DFT results

Compound; Space group; Functional; Mean on site force constant (Cu) [N/m]; Mean on site force constant (B) [N/m]; Mean on site force constant (Se) [N/m]; Mean on site force constant (S) [N/m]
monoclinic CuBSeS; Cc; r²SCAN; 84; 197; 206; 225